| Compound | Symmetry | System | experimental value | Method | Remark | Result |
|---|---|---|---|---|---|---|
| YHo2K3O6 | C2/m | - | - | r²SCAN shifted to the HSE06 gap | - | refractive index n for 589 nm light polarised normal to (001) 1.78; RI at 589 nm (along a) 1.85; refractive index at 589 nm for light polarized along b 1.85 |
| Fe2As | P4/nmm | - | ordered moment = 1.28 μB (for Fe, 290 K, Fe I site) | r²SCAN | - | maximum atomic magnetic moment μ_max 2.94 Bohr magnetons; magnetic polarization J 0.00 T; absolute value of the spin polarization at EF 0.00 %; energy of the lowest non-ferromagnetic order relative to the ferromagnetic state -5 meV per magnetic atom |
| InBa3Cl3F6 | P63/m | 300 K | - | r²SCAN | - | median velocity of phonons carrying heat along the best-conducting direction 1.6 km s⁻¹; median heat-carrier lifetime in the most thermally conductive direction 8.5 ps |
| HfMg6S8 | Fm-3m | 300 K | - | r²SCAN | - | median mean free path Λ of thermal energy carriers 11 nm; median vg (heat carriers) 2.7 km s⁻¹; median lifetime of heat-carrying phonons 5.7 ps |
| Al3NO3 glass | - | Cl replacing O (Cl_O), site-averaged | - | HSE | this method failed its lab check in oxides; a learned potential made the glass; the carrier often lies away from the defect | trap level Et − Ev (+/0) 4.39 eV; trap depth Ec − Et (+/0) 0.18 eV; trap level Et − Ev (0/−) 4.11 eV; trap depth Ec − Et (0/−) 0.46 eV; trap level Et − Ev (+/−) 4.25 eV; trap depth Ec − Et (+/−) 0.32 eV |
| HgBeS2 | I-42d | - | - | r²SCAN | - | Be–S nearest-neighbor distance 2.12 Å; Hg–S nearest-neighbor distance 2.56 Å |
| Fe2GdBaO5(201) | Pmma | top layer a half-occupied layer of Ba, then 2 O, from the bulk band edges | - | r²SCAN+U | - | surface electron affinity (EA) 1.6 eV |
| ZrTaCr2C4 | P2/m | keeping the Cr2TaNbC4 lattice | - | r²SCAN | - | mean nearest-neighbour distance 2.130 Å; ⟨dNN⟩ (Zr site, 6-fold coordination) 2.248 Å |
| VxMn1−xO2 (x = 0.5) | P42/mnm | random alloy | - | r²SCAN+U | - | average volume per atom 10 Å³/atom |
| ordered Cs1.5Rb0.5TlH3 | P-3m1 | - | - | r²SCAN+rVV10 | - | electric field gradient (EFG) Vzz at rubidium nuclei -1.28 ×10²¹ V/m²; EFG asymmetry parameter η at the Rb site 0.00; absolute value of eQV_zz/h at the rubidium nucleus 4.14 MHz; Rb NQR frequency ν_NQR (highest line) 2.07 MHz; electric field gradient (EFG) Vzz at thallium nuclei -29.1 ×10²¹ V/m²; EFG asymmetry parameter η at the Tl site 0.00 |
| P6/mmm HfB2(0001) on P21/m Pt6Si5(001), fit 2 | - | - | - | r²SCAN+rVV10 | - | work of separation 4.84 J/m2; minimum atom–atom distance between film and substrate 2.66 Å; Φ(film) − Φ(substrate) -0.318 eV |
| chalcopyrite zinc germanium phosphide | - | - | - | a model fitted to full electron-phonon transport (PBEsol, on bands fitted to HSE06's, with spin-orbit coupling) | - | optimal orientation-averaged p-type S²σ from a model fitted to full e-ph matrix elements 24 μW/(cm K²) |
| gamma-zinc phosphate | - | - | Zn3(PO4)2 (phase not stated): density = 3.83 g/cm³ | r²SCAN | - | density ρ 4.02 g/cm^3; energy relative to the most stable decomposition products -17 meV atom⁻¹; cohesive energy (E_coh) 4.71 eV/atom |
| Al2SiO5 glass | - | Co replacing Al (Co_Al), site-averaged | - | r²SCAN | the same calculation in HSE06 failed its lab check; a learned potential made the glass | trap level Et − Ev (+/0) 0.14 eV; trap level Et − Ev (0/−) 2.15 eV; trap level Et − Ev (−/2−) 4.85 eV |
| MoTi2C2Si | P3m1 | - | - | GGA-PBEsol | - | elastic tensor component C33 387.0 GPa; elastic tensor component C44 172.1 GPa; Poisson's ratio (Voigt–Reuss–Hill average) 0.248; polycrystalline longitudinal sound velocity 8.298 km s⁻¹; polycrystalline transverse sound velocity 4.805 km s⁻¹; Debye temperature derived from elastic moduli 699.4 K |
| Sc2Ge | P4/nmm | - | - | r²SCAN | - | bulk modulus K 83 GPa |